First-principles data

Formula	Symmetry	Case	Method	Cleaving energy [J/m²]
rhombohedral SnGeO3	R-3	atomically thin sheet, number of layers: 1	r2SCAN+rVV10	0.27
VNi2Te3	P21/m	sheet, 1 layer	r2SCAN+D3(BJ)	0.49
monoclinic ScSb5Se3Te6	Cm	atomically thin sheet, thickness of 2 layers	r2SCAN+D3(BJ)	0.32
trigonal SrPbZn2O2S2	P3m1	atomically thin sheet, number of layers: 1	DFT (LDA)	1.96
WSTe	Imm2	sheet, 2 layers	PET-OMAD-S+D3(BJ) (machine-learned potential)	0.98
V2O5	P21/c	sheet, 1 layer	SevenNet-l3i5+D3(BJ) (machine-learned potential)	0.35
CuAlTe2	Pm	sheet, 1 layer	PET-MAD-S 1.6+D3(BJ) (machine-learned potential)	0.28
monoclinic Sn3GeSSe7	Cm	atomically thin sheet, number of layers: 1	HSE06+D3	0.22
orthorhombic WMoS3Se	Pmn2_1	atomically thin sheet, number of layers: 1	HSE06+D3	0.36
monoclinic Ga4TeSeS2	Pm	atomically thin sheet, number of layers: 1	PET-OMat-S+D3(BJ) (machine-learned potential)	0.28
MoSeTe	Pnnm	sheet, 1 layer	r2SCAN+D3(BJ)	0.44
monoclinic Nb3WSe8	Cm	atomically thin sheet, thickness of 2 layers	r2SCAN+D3(BJ)	0.49